DFT results

The O–Si complex (ON–SiGa) in GaN was studied in HSE06, where its transition level (2+/0) above Ev equals 3.16 eV and its transition level (2+/0) below Ec equals 0.04 eV.
Within HSE06, N on O's site in α-Mg2V2O7 (P21/c) (site 4e at 0.17 0.13 0.96) is found to have an acceptor level (0/-) above Ev of 2.42 eV and an acceptor level (0/-) below Ec of 2.36 eV.
Within HSE06, the Si–vacancy complex (SiSc–VSc) in bixbyite Sc2O3 (remark: the host may rearrange around Si_Sc–v_Sc(+3); the host may rearrange around Si_Sc–v_Sc(+2)) is found to have a triple donor level (3+/2+) above Ev of 0.57 eV and a triple donor level (3+/2+) below Ec of 5.13 eV.
F on Se's site in PtSnSe (Pca21) was studied in r2SCAN with HSE06 band edges (remark: further charges may be stable), where its donor level (+/0) above Ev equals 0.64 eV and its donor level (+/0) below Ec equals 0.00 eV.
Interstitial Cu in trigonal Se (P3121) was studied in r2SCAN+rVV10 with HSE06 band edges, where its donor level (+/0) above Ev equals 0.81 eV, its donor level (+/0) below Ec equals 0.76 eV, its acceptor level (0/-) above Ev equals 1.05 eV, its acceptor level (0/-) below Ec equals 0.52 eV, its transition level (-/3-) above Ev equals 1.50 eV and its transition level (-/3-) below Ec equals 0.07 eV.
Zn on the S site (ZnS) in 15R-ZnS (site 3a at 0 0 0.32) was studied in HSE06 (remark: further charges may be stable), where its double acceptor level (-/2-) above Ev equals 3.33 eV and its double acceptor level (-/2-) below Ec equals 0.10 eV.
Si on the Mg site (SiMg) in Mg2SiO4 (P-3m1) (site 3f at 0.5 0 0.5) was studied in HSE06 (remark: further charges may be stable), where its transition level (2+/0) above Ev equals 5.36 eV and its transition level (2+/0) below Ec equals 1.31 eV.
W on the Sr site (WSr) in scheelite SrWO4 was studied in HSE06, where its double acceptor level (-/2-) above Ev equals 5.60 eV and its double acceptor level (-/2-) below Ec equals 0.45 eV.
Al incorporated on the Sn sublattice (AlSn) in ZnSnF6 (R-3) was studied in HSE06 (remark: further charges may be stable), where its acceptor level (0/-) above Ev equals 1.30 eV and its acceptor level (0/-) below Ec equals 5.06 eV.
The Mg vacancy (VMg) in Mg4SnSe6 (Cc) (site 4a at 0.15 0.38 0.48) was studied in r2SCAN+rVV10 with HSE06 band edges (remark: further charges may be stable), where its double donor level (2+/+) above Ev equals 0.63 eV, its double donor level (2+/+) below Ec equals 2.05 eV, its double acceptor level (-/2-) above Ev equals 1.44 eV and its double acceptor level (-/2-) below Ec equals 1.25 eV.
The Ag interstitial (Ag_i) in a-Al25Si12.5O62.5 (at.%) (mean over sites) was studied in HSE06 (remark: this method failed its lab check; a learned potential made the glass; HSE06 spreads holes too much in silica; the carrier often lies away from the defect), where its double donor level (2+/+) above Ev equals 0.20 eV and its double donor level (2+/+) below Ec equals 5.54 eV.
The F–Zr complex (FO–ZrLa) in hexagonal La2O3 (P-3m1) was studied in PBE0, where its double donor level (2+/+) above Ev equals 5.02 eV and its donor level (+/0) above Ev equals 5.05 eV.
Within r2SCAN with HSE06 band edges, N incorporated on the S sublattice (NS) in Sr2P2S6 (P2_1/c) (site 4e at 0.09 0.2 0.94) is found to have a donor level (+/0) above Ev of 0.65 eV, a donor level (+/0) below Ec of 3.62 eV, an acceptor level (0/-) above Ev of 1.27 eV and an acceptor level (0/-) below Ec of 3.00 eV.
Within HSE06, the H interstitial (H_i) in Cu2Ga2SeS3 (C2) is found to have a transition level (+/-) above Ev of 1.17 eV and a transition level (+/-) below Ec of 0.76 eV.
The Nd vacancy (VNd) in NdCuS2 (P2_1/c) was studied in HSE06 (remark: further charges may be stable; 4f levels left out), where its transition level (+/-) above Ev equals 0.18 eV, its transition level (+/-) below Ec equals 1.88 eV, its transition level (-/3-) above Ev equals 0.60 eV and its transition level (-/3-) below Ec equals 1.47 eV.
The O vacancy (VO) in Rh2O3(II)-type Al2O3 (site 4c at 0 0.95 0.25) was studied in HSE06 (remark: further charges may be stable), where its double donor level (2+/+) above Ev equals 4.12 eV, its double donor level (2+/+) below Ec equals 3.37 eV, its donor level (+/0) above Ev equals 4.26 eV and its donor level (+/0) below Ec equals 3.23 eV.